Task: estimate the r2SCAN result for Rb2ThF6 (rubidium thorium fluoride) [P-62m].
Answer: vibrational entropy (50 K) 33.3 J/(mol K), vibrational entropy (100 K) 94.5 J/(mol K), vibrational entropy (200 K) 202.5 J/(mol K), vibrational entropy (298 K) 279.9 J/(mol K), vibrational entropy (600 K) 428.4 J/(mol K) and vibrational entropy (1000 K) 541.8 J/(mol K)

Q: What does PBEsol+DMFT give for Cr4Ru [I4/m]?
A: The electronic heat capacity coefficient γ is 19.075 mJ/(mol K²).

Q: What does PBEsol+DMFT give for the Nb-Au compound NbAu4 [R-3m]?
A: The electronic heat capacity coefficient γ is 5.960 mJ/(mol K²).

Q: What does PBEsol+DMFT give for ScPdP [P-62m]?
A: The electronic heat capacity coefficient γ is 0.894 mJ/(mol K²).

Q: What does r2SCAN give for Ni4PdZn5 [P4/mmm]?
A: The energy above hull is 18 meV/atom, the cohesive energy is 3.31 eV/atom, the states at Fermi level is 0.43 per eV per atom, the unenhanced Sommerfeld coefficient is 10.1 mJ/(mol K²) and the density is 9.22 g/cm³.

Task: estimate the r2SCAN result for marcasite-type RuN2.
Answer: isochoric heat capacity (50 K) 4.2 J/(mol K), isochoric heat capacity (100 K) 16.2 J/(mol K), isochoric heat capacity (200 K) 36.3 J/(mol K), isochoric heat capacity (298 K) 49.8 J/(mol K), isochoric heat capacity (600 K) 66.0 J/(mol K) and isochoric heat capacity (1000 K) 71.4 J/(mol K)

Q: What does PBEsol+DMFT give for the Co-Pt-Cu compound Co4PtCu [P-6]?
A: The electronic heat capacity coefficient γ is 140.46 mJ/(mol K²).

Q: What does r2SCAN give for Fe6HfGe4Si2 [P6/mmm]?
A: The energy above hull is 0.0 meV/atom, the cohesive energy is 4.81 eV/atom, the states at Fermi level is 0.30 per eV per atom, the unenhanced Sommerfeld coefficient is 9.1 mJ/(mol K²), the density is 8.23 g/cm³ and the formation energy with spin-orbit coupling is -0.257 eV/atom.